r2SCAN predicts that LaAuOTe in Cmme has an energy above the ground-state hull of 51 meV per atom, an energy of cohesion of 5.16 eV/atom, a mass density of 8.58 g cm⁻³ and a formation energy per atom including spin-orbit coupling of -2.028 eV/atom. r2SCAN predicts that Pu2MnSi2 in C2/m has a magnetic moment per atom of 1.50 Bohr magnetons per atom. r2SCAN gives Y2Ir5InSi2 in P4/mbm an average volume per atom of 16.8 Å3/atom. PBEsol+DMFT gives a Co substitutional on Cu (Co_Cu) in Cu2AgPSe4 in I-42m (substitution level 1/8) a long-time d-shell moment in the paramagnet (maximum over sites) of 1.902 μB and a maximum equal-time d-shell moment of 1.992 μB.